crystal  symmetry  method  result
ordered Hf0.5Zr2.5N4  I-4  GGA-PBE  volume of the unit cell 447.3 Å³; number of atoms in the cell 28
Tb2GeBr2  P-3m1  r²SCAN+rVV10  volume of the unit cell (5 atoms) 144.3 Å³
Ca2MgO3  Immm  MACE-MPA-0 (machine-learned potential)  volume of the unit cell 152.5 Å³; number of atoms in the cell 12; volume per atom 12.71 Å³
RbCuScN2  P-4m2  DFT-LDA  volume of the unit cell 88.46 Å³; number of atoms in the cell 5; volume per atom 17.69 Å³
ZnSe  P4_2/mnm  GGA-PBEsol  volume of the unit cell 188.4 Å³; number of atoms in the cell 8; volume per atom 23.54 Å³
ScTiAg8  P4/m  optB88-vdW  volume of the unit cell (10 atoms) 175.2 Å³
BaFe2Se3  Pnma  rev-vdW-DF2  volume of the unit cell (Z = 4) 561.4 Å³
Ca5LaAg6  Cmmm  r²SCAN  volume of the unit cell 611.3 Å³; number of formula units Z 2